Computed values

Calculations on U₂Fe₃Si₅ (Ibam) with DFT-r2SCAN yield a net spin moment of 0.00 μ_B/atom.
With r2SCAN0, we obtain for Ba₇Ca₈ZnO₁₆ (Pm) a net spin moment of 0.00 μ_B/atom.
With BLYP, we obtain for normal spinel ZnFe₂O₄ (remark: in its own antiferromagnetic order) a net spin moment of 0.00 μ_B/atom.
Calculations on Zn₄Al₄Sb₃AsTe₄ (Pm) with r2SCAN+rVV10 yield a net spin moment of 0.00 μ_B/atom.